DFT results

| Compound | Space group | Functional | Result |
|---|---|---|---|
| Zr3Pt3ZnAl2 | Amm2 | r2SCAN | g(E_F) 0.51 per eV per atom |
| BaCu2SnSeS3 | P1 | r2SCAN+rVV10 shifted to the HSE06 gap | calculated absorption threshold measured from the band-gap energy 0.05 eV; optical absorption edge at 10 μm⁻¹ (direct transitions only) 2.59 eV; α_direct at λ = 589 nm 1.9 per μm; ideal solar cell efficiency η (thickness L = 0.5 μm, direct absorption) 21.6 % |
| orthorhombic La4As3F | Cmmm, orthorhombic | r2SCAN+rVV10 | La 5d projected DOS at the Fermi level (states/eV per La atom) 0.64; La 4f projected DOS at the Fermi level (states/eV per La atom) 0.086; As 4s projected DOS at the Fermi level (states/eV per As atom) 0.002; As 4p projected DOS at the Fermi level (states/eV per As atom) 0.069; F 2p projected DOS at the Fermi level (states/eV per F atom) 0.037 |
| Hf2TcIr | Fm-3m | r2SCAN | Hf 5d projected DOS at the Fermi level (states/eV per Hf atom) 0.13; Tc 4d projected DOS at the Fermi level (states/eV per Tc atom) 0.11; Ir 5d projected DOS at the Fermi level (states/eV per Ir atom) 0.051 |
| SiSbTe3 | R-3 | r2SCAN+D3(BJ) | enthalpy of formation -0.13 eV/atom |
| VSb2 on 3C-SiC(110) | - | r2SCAN | interface energy E_int 1.85 J/m2 |
| ThCr2Si2-type TlCo2Se2 | I4/mmm, tetragonal | r2SCAN | convex hull distance ΔE_hull 46 meV per atom; E_coh 3.59 eV/atom; theoretical density 7.61 g cm⁻³; E_form (SOC) -0.243 eV/atom |
| cubic Fr2NaGdCl6 | Fm-3m, cubic | r2SCAN+rVV10 | enthalpy of formation -2.50 eV/atom |